{"compound": "BaMg2Sn2", "space_group": "P4/nmm", "method": "r²SCAN", "conventional cell volume [Å³]": 588.2, "number of atoms in the cell": 20}
{"compound": "CuAl2Se4", "space_group": "R-3m", "method": "LDA", "conventional cell volume (hexagonal axes, Z = 3) [Å³]": 462.1, "volume per atom [Å³]": 22.00}
{"compound": "Ag2Mn9O19", "space_group": "C2/m", "method": "PBE+U", "conventional cell volume (60 atoms) [Å³]": 696.0, "volume per atom [Å³]": 11.60}
{"compound": "PbFe2F6", "space_group": "C2/c", "method": "PBE+U", "conventional cell volume [Å³]": 568.8, "number of formula units Z": 4, "volume per atom [Å³]": 15.80}
{"compound": "Cu2ZnGeSeS3", "space_group": "Cm", "method": "r²SCAN+rVV10", "conventional cell volume (16 atoms) [Å³]": 304.6}
{"compound": "Cu2OSe", "space_group": "C2", "method": "PBEsol", "conventional cell volume [Å³]": 117.6, "number of formula units Z": 2, "volume per atom [Å³]": 14.70}
{"compound": "Pd5B", "space_group": "Cmcm", "method": "r²SCAN", "conventional cell volume [Å³]": 325.2, "number of atoms in the cell": 24}
{"compound": "Co3CuPtNi3", "space_group": "Fmmm", "method": "PBEsol", "conventional cell volume (64 atoms) [Å³]": 716.6}
{"compound": "Al4InGaN2", "space_group": "P-6m2", "method": "MS0", "conventional cell volume [Å³]": 106.9, "number of formula units Z": 1, "volume per atom [Å³]": 13.37}
{"compound": "Sc3V11C12", "space_group": "C2/m", "method": "r²SCAN", "conventional cell volume [Å³]": 532.5, "number of formula units Z": 2, "volume per atom [Å³]": 10.24}
{"compound": "La2Co2GeSi", "space_group": "P4mm", "method": "PBEsol", "conventional cell volume [Å³]": 116.7, "number of atoms in the cell": 6, "volume per atom [Å³]": 19.45}
{"compound": "NiCuCl6", "space_group": "R-3", "method": "optB88-vdW", "conventional cell volume (hexagonal axes) [Å³]": 475.8, "number of atoms in the cell": 24}